Computed values

monoclinic ordered Sr2MgSb0.5As1.5 (Cm, no. 8) by r²SCAN+rVV10 (remark: doubtful: it includes the strain energy of another functional's geometry) -> E_mix (ref. Sr2MgSb2 and Sr2MgAs2, both Cmc21) 4.623 meV per atom